Calculated properties

Calculations on Ti2Cu (I4/mmm) (at 600 K) with r²SCAN yield a median mean free path Λ of thermal energy carriers of 4.8 nm, a median group velocity of heat-carrying phonons of 3.0 km/s and a median relaxation time τ of the heat carriers of 1.7 ps.

Calculations on DyCrTeO6 (P-31c) (at 300 K) with r2SCAN+U yield a median mean free path Λ of thermal energy carriers of 57 nm, a median group velocity of heat-carrying phonons of 2.9 km/s and a median relaxation time τ of the heat carriers of 17 ps.

With r²SCAN, we obtain for LiNb₃O₈ (lithium triniobate) (Cm, no. 8) (temperature: 300 K) a median mean free path Λ of thermal energy carriers of 18 nm, a median group velocity of heat-carrying phonons of 3.2 km/s and a median relaxation time τ of the heat carriers of 4.8 ps.

Calculations on Gd₂O₂Se (gadolinium oxyselenide) (P3̄m1, no. 164) (temperature: 600 K) with r²SCAN yield a median mean free path Λ of thermal energy carriers of 20 nm, a median group velocity of heat-carrying phonons of 2.4 km/s and a median relaxation time τ of the heat carriers of 8.9 ps.

Calculations on AgCuIn2S4 (I-4) (at 300 K) with r²SCAN yield a median mean free path Λ of thermal energy carriers of 81 nm, a median group velocity of heat-carrying phonons of 1.9 km/s and a median relaxation time τ of the heat carriers of 40 ps.

With r²SCAN, we obtain for the strontium indium nitride SrIn₂N₂ (P6₃/mmc, no. 194) (temperature: 600 K) a median mean free path Λ of thermal energy carriers of 18 nm, a median group velocity of heat-carrying phonons of 2.6 km/s and a median relaxation time τ of the heat carriers of 6.6 ps.

With r2SCAN+rVV10, we obtain for the barium yttrium indium sulfide Ba₂YInS₅ (Cmc2₁, no. 36) (temperature: 600 K) a median mean free path Λ of thermal energy carriers of 11 nm, a median group velocity of heat-carrying phonons of 2.0 km/s and a median relaxation time τ of the heat carriers of 5.4 ps.

Calculations on NiGaO3 (P-1) (at 300 K) with r2SCAN+U yield a median mean free path Λ of thermal energy carriers of 57 nm, a median group velocity of heat-carrying phonons of 3.9 km/s and a median relaxation time τ of the heat carriers of 12 ps.

Calculations on CuTaO₃F (P1̄, no. 2) (temperature: 300 K) with r²SCAN yield a median mean free path Λ of thermal energy carriers of 42 nm, a median group velocity of heat-carrying phonons of 2.7 km/s and a median relaxation time τ of the heat carriers of 14 ps.

Calculations on SrMn₃(PO₄)₃ (Imma, no. 74) (temperature: 300 K) with r2SCAN+U yield a median mean free path Λ of thermal energy carriers of 32 nm, a median group velocity of heat-carrying phonons of 3.1 km/s and a median relaxation time τ of the heat carriers of 8.3 ps.

Calculations on Mg₂Te₂O₇ (Cm, no. 8) (temperature: 300 K) with r²SCAN yield a median mean free path Λ of thermal energy carriers of 16 nm, a median group velocity of heat-carrying phonons of 2.7 km/s and a median relaxation time τ of the heat carriers of 5.6 ps.

With r²SCAN, we obtain for ZrFeIrAl (F-43m) (at 600 K) a median mean free path Λ of thermal energy carriers of 24 nm, a median group velocity of heat-carrying phonons of 2.9 km/s and a median relaxation time τ of the heat carriers of 8.3 ps.

Calculations on Ba₃Ga(BO₃)₃ (R3̄, no. 148) (temperature: 300 K) with r²SCAN yield a median mean free path Λ of thermal energy carriers of 53 nm, a median group velocity of heat-carrying phonons of 2.9 km/s and a median relaxation time τ of the heat carriers of 14 ps.

Calculations on CuInSeS (Cc, no. 9) (temperature: 300 K) with r²SCAN yield a median mean free path Λ of thermal energy carriers of 260 nm, a median group velocity of heat-carrying phonons of 2.3 km/s and a median relaxation time τ of the heat carriers of 110 ps.

Calculations on Cu₂AlBSe₄ (I4̄, no. 82) (temperature: 300 K) with r²SCAN yield a median mean free path Λ of thermal energy carriers of 110 nm, a median group velocity of heat-carrying phonons of 2.5 km/s and a median relaxation time τ of the heat carriers of 38 ps.

Calculations on KPrSiSe₄ (P2₁, no. 4) (temperature: 300 K) with r2SCAN+rVV10 yield a median mean free path Λ of thermal energy carriers of 14 nm, a median group velocity of heat-carrying phonons of 1.6 km/s and a median relaxation time τ of the heat carriers of 7.4 ps.